Calculated properties

compound	space group	functional	remark	magnetic moment [μB per formula unit]
Li2MoF6	P312	LDA	another spin order may be lower	2.00
Ta2Mn	I4/mcm	r²SCAN	-	1.38
Cs2ThTeO6	P-3m1	r²SCAN	-	0.00
MnCu5Sb	P4/mmm	WC	another spin order may be lower	3.97